Calculated properties

Sb on Te's site in Tl2TeO3 [P21/c] (in the growth that favours it most) was studied in r2SCAN+rVV10 with HSE06 band edges (remark: further charges may be stable), where its formation energy in the +1 charge state with the Fermi level at the valence band maximum equals 0.69 eV and its formation energy in the -1 charge state with the Fermi level at the valence band maximum equals 2.62 eV.